Simulation summary

Al1 As3 Si1 (Pnma, #62)
functional: r2SCAN shifted to the HSE06 gap
zero-frequency electronic refractive index: 3.69
optical permittivity ε_opt: 13.6
real part of the complex refractive index at 589 nm: 4.39
optical birefringence (λ → ∞): 0.074
birefringence (λ = 589 nm): 0.090
optical absorption edge at 1 μm⁻¹ (direct transitions only): 1.60 eV

BaY2Si2S8 (Cc)
functional: r2SCAN
C46: 4.2 GPa

Y₄C₅(100)/Ca(110) junction
functional: r2SCAN+rVV10
separation work: 1.59 J/m^2
shortest interatomic distance across the interface: 2.49 Å
ΔΦ (Y₄C₅ relative to Ca): 0.537 eV

BaPtAl₄ intermetallic (Pmma, #51)
functional: r2SCAN
unscreened intraband plasma energy: 3.06 eV
unscreened plasma energy (minimum over polarisation directions): 2.42 eV
lowest plasmon energy ħω_pl: 12.65 eV
fraction of incident sunlight absorbed by an opaque specimen: 45 %
T_lum (film thickness 10 nm): 21 %
width of the hyperbolic region: 0.00 eV

BaLaF₆ (barium lanthanum fluoride) (P1̄, #2)
functional: r2SCAN
C11: 99.4 GPa
C12: 52.0 GPa
C13: 37.5 GPa
C22: 113 GPa
C23: 42.8 GPa
C33: 99.2 GPa

ZrSe₂(0001)/CaGa₂As₂(101̄4)
functional: r2SCAN+rVV10 with HSE06 band edges
valence band lineup (ZrSe₂ measured from CaGa₂As₂): -1.30 eV
conduction band lineup (ZrSe₂ measured from CaGa₂As₂): -0.854 eV

La2Co (C2/m), interstitial F
functional: r2SCAN+rVV10
remark: with a doubt in its output
interstitial fluorine binding energy: 5.74 eV

tetradymite-type Bi₂Te₂Se, +3.6% [112̄0]/[11̄00] shear strain
functional: GFN1-xTB (tight binding)
elastic strain energy: 3.024 meV per atom
stress in shear: 0.933 GPa